Calculated properties

Al1 Ga5 Y1 (P4/mmm) by r²SCAN → (ρλ)_max (worst transport axis) 11.7 ×10⁻¹⁶ Ω m²
aluminum nitride, Ag interstitial defect by r²SCAN with HSE06 band edges → (+3/+2) CTL above the VBM 0.11 eV, (+3/+2) CTL below the CBM 5.49 eV, (+2/+1) CTL above the VBM 1.22 eV, (+2/+1) CTL below the CBM 4.38 eV, (+1/0) CTL above the VBM 4.37 eV, (+1/0) CTL below the CBM 1.23 eV
Al5 Ti2 Zr1 (I4/mmm) by vdW-DF-C09 → mean density of states in a window of roughly ±0.4 eV centred on E_F 0.523 states/eV per atom
Ni1 P1 Zr2 (P2_1/m) by r²SCAN → plasma frequency ω_p 3.05 eV, RMS Fermi velocity 3.22 ×10⁵ m/s, product of resistivity and mean free path 18.5 ×10⁻¹⁶ Ω m², minimum plasma frequency 1.94 eV, maximum plasma frequency 4.18 eV, ρ_0λ along the best axis 10.8 ×10⁻¹⁶ Ω m²
Rb2TiSi3O9 (P63/m), holes by r²SCAN with spin–orbit coupling → S (600 K, doping 1e+18 cm⁻³) 823 uV/K, S (600 K, doping 1e+19 cm⁻³) 625 uV/K, S (600 K, doping 1e+20 cm⁻³) 427 uV/K, S (600 K, doping 1e+21 cm⁻³) 231 uV/K
ordered Hf2.5Ti2.5Ge3 (Amm2) by r²SCAN → nearest-neighbour bond length d(Ti–Ge) 2.64 angstrom, NN Ti–Ti separation 2.65 angstrom, nearest-neighbour bond length d(Hf–Ge) 2.69 angstrom
GaAl3N4 (Cm), interstitial N by HSE06 → (+2/+1) CTL above the VBM 0.60 eV, (+2/+1) CTL below the CBM 4.29 eV, (+1/0) CTL above the VBM 2.14 eV, (+1/0) CTL below the CBM 2.75 eV, (0/−1) CTL above the VBM 2.35 eV, (0/−1) CTL below the CBM 2.54 eV
LaZn3 (Pmmn) by PBEsol → lowest zone-center optical phonon frequency (negative if imaginary) 82.83 cm^-1, total EPC strength λ 0.550, electron mean free path (EMFP) at 300 K 3.655 nm
CaNb4O6 (P4/mmm) by PBEsol+DMFT at 600 K → smaller of the magnetic-ion shares of the valence and conduction band edge states in DMFT, taken as 0 when no gap exists or a wide band sets it 0.00 %
C3 Hf1 Nb2 (Immm) by r²SCAN → elastic stiffness C44 187 GPa, elastic stiffness C55 249 GPa, elastic stiffness C66 188 GPa
Bi1 Zn5 (P6/mmm) by r²SCAN → L* value 93, a* -2, CIELAB b* 0.00, CIELAB chroma C* 2
hafnium digermanide (Cmcm) by r²SCAN+rVV10 → bulk modulus 125 GPa
Br6 K1 Na1 Te1 (P312), (11-20) surface plane, 14.7 Å film by r²SCAN → γ_surf 0.23 J/m2
MgTaN2 (P4/mmm) by r²SCAN → volume-normalized absorption cross section of a small nanosphere in water (400–700 nm) 40 μm²/μm³, volume-normalized absorption cross section of a small nanosphere in water (700–1350 nm) 5.1 μm²/μm³
F-43m ScPdSb (100) covered by F-43m zinc telluride (110), lattice match 3 by r²SCAN+rVV10 → interface separation energy 0.689 J/m2, shortest film–substrate distance 2.60 angstrom, interface dipole Δ 0.513 eV
Ga5 Mg1 (Cmmm) by r²SCAN → formation energy 0.03 eV atom⁻¹
RbBiZnSe3 (P21/m) by r²SCAN+rVV10 → ΔE_hull 26 meV atom⁻¹, E_coh per atom 3.06 eV atom⁻¹, density 5.39 g cm⁻³, DFT+SOC formation energy -0.815 eV atom⁻¹
PrAs2 (P21/c) by r²SCAN → elastic stiffness C44 45.4 GPa, elastic stiffness C55 50.9 GPa, elastic stiffness C66 49.9 GPa, elastic stiffness C15 -3.4 GPa, elastic stiffness C25 -6.8 GPa, elastic stiffness C35 8.2 GPa
Al2 As2 In1 N1 (Imm2), -1.5% biaxial strain in the (100) plane by PBEsol → strain energy per atom 4.840 meV atom⁻¹, mean biaxial stress (tension positive) -2.667 GPa
Ge1 Mn4 Pd4 (I4/mmm), on the lattice of Ag4Pd4Ge by r²SCAN (remark: without LO-TO splitting) → highest-frequency Γ mode without LO–TO splitting 228 cm^-1
orthorhombic perovskite strontium stannate (Pnma) by r²SCAN → Pugh's ductility index (B/G) 1.89, compressional wave velocity 6.58 km/s, shear wave velocity 3.67 km/s, mean sound speed 4.08 km/s, Debye characteristic temperature 514 K, theoretical minimum κ_L 1.4 W/(m K)
ordered Mg0.5Zn0.5Se (P3m1) by r²SCAN+rVV10 → average phonon frequency of the Mg atoms 263 cm^-1, average phonon frequency of the Zn atoms 139 cm^-1, average phonon frequency of the Se atoms 147 cm^-1
Au1 In2 Pd1 (P4/mmm), (110) surface plane, 4.7 Å film by PBEsol (remark: doubtful: the k-mesh, or the interpolation on it, may be too coarse) → mean density of states in a window of roughly ±0.2 eV centred on E_F 0.285 states/eV per atom
Er5Si3/silicon (001), with C segregation by r²SCAN → interfacial energy per unit area (γ_int) 0.54 J/m2